At the OFR2 level, CuAl2-type iron digermanide ((110) plane strained biaxially by +1.6%) shows a density of states within about 0.2 eV of the Fermi energy of 0.433 states/eV per atom, a degree of spin polarisation around E_F of -1.43 % and a maximum site-projected spin moment of 1.605 μB. Experiment gives unstrained FeGe2 (I4/mcm) an ordered moment of 1 μB (for Fe, 4.2 K, approximate).